DFT results

According to MACE-MPA-0 (machine-learned potential), intermetallic Mn₂Fe₃ (space group C2/m, monoclinic) has a cell volume (10 atoms) of 108.7 Å³.
According to r²SCAN+rVV10, the zirconium titanium iron hydride ZrTi₃Fe₄H₄ (space group Fmm2, orthorhombic) (remark: doubtful: the cells may be in different spin or electronic states, so their differences needn't come from the stated change) has a cell volume of 464.3 Å³ and a number of formula units Z of 4.
According to GGA-PBEsol, L10 IrNb has a cell volume of 31.11 Å³ and a number of formula units Z of 1.
According to GGA-PBE, B2 CuY has a cell volume (Z = 1) of 42.18 Å³.
At the r²SCAN level, the barium ruthenium iridium boride BaRuIrB₂ (space group I4̄m2, tetragonal) shows a cell volume (10 atoms) of 180.0 Å³.
According to MS1, ZrPbO4 (space group I41md) has a cell volume of 328.5 Å³, a number of formula units Z of 4 and a volume per atom of 13.69 Å³.
According to r²SCAN, the francium sodium thallium fluoride Fr₂NaTlF₆ (space group Fm3̄m, cubic) has a cell volume (Z = 4) of 754.0 Å³.
At the SevenNet-l3i5 (machine-learned potential) level, Mn6IrNiN2 (space group Fm-3m) shows a cell volume of 462.1 Å³, a number of atoms in the cell of 40 and a volume per atom of 11.55 Å³.
At the GGA-PBEsol level, Ca₂GeTe₃ (space group P3̄m1, trigonal) shows a cell volume of 177.2 Å³ and a number of formula units Z of 1.
At the optB88-vdW level, intermetallic Ca₄ZnIn (space group P4/mmm, tetragonal) shows a cell volume of 184.8 Å³ and a number of formula units Z of 1.
According to MACE-MPA-0 (machine-learned potential), the tantalum niobium oxide TaNb₅O₁₅ (space group P1, triclinic) has a cell volume (Z = 1) of 284.1 Å³ and a volume per atom of 13.53 Å³.
At the r²SCAN+rVV10 level, Sc3Ni6Zn2 (space group Im-3m) shows a cell volume of 615.6 Å³, a number of formula units Z of 4 and a volume per atom of 13.99 Å³.
According to vdW-DF-C09, rock-salt OZn has a cell volume (Z = 4) of 76.79 Å³.
According to r²SCAN, intermetallic Sc₁₂Ni₅Al (space group Immm, orthorhombic) has a cell volume of 699.8 Å³ and a number of atoms in the cell of 36.
According to MS0, the lead tin selenide Pb₃SnSe₄ (space group C2/m, monoclinic) has a cell volume (16 atoms) of 458.3 Å³.
According to MACE-MPA-0+D3(BJ) (machine-learned potential), GeLi₂O₃ (space group Cmc2₁, orthorhombic) has a cell volume (24 atoms) of 257.8 Å³.
At the r²SCAN level, intermetallic NbFeIrAl (space group F4̄3m, cubic) shows a cell volume (16 atoms) of 230.1 Å³.
At the r²SCAN level, Co3IrSi4 (space group R3) shows a cell volume (hexagonal axes, 24 atoms) of 271.8 Å³.
At the HSE level, Co4Al3Si (space group Im-3m) (remark: doubtful) shows a cell volume (Z = 2) of 177.6 Å³ and a volume per atom of 11.10 Å³.
At the DFT-LDA level, AlGa₂P₂Sb (space group Cm, monoclinic) shows a cell volume of 268.6 Å³ and a number of formula units Z of 2.
At the r²SCAN+rVV10 level, SrSn3Se4 (space group R-3m) shows a cell volume (hexagonal axes, Z = 3) of 672.2 Å³.
According to GGA-PBEsol, the magnesium cadmium oxide MgCd₂O₃ (space group P3̄m1, trigonal) has a cell volume of 70.90 Å³ and a number of formula units Z of 1.
According to GGA-PBEsol, the silver indium sulfide AgInS₂ (space group R3m, rhombohedral) has a cell volume (hexagonal axes) of 288.8 Å³ and a number of formula units Z of 3.
At the r²SCAN+U level, the nickel palladium fluoride Ni₂PdF₆ (space group P4₂/mnm, tetragonal) shows a cell volume (Z = 2) of 217.4 Å³.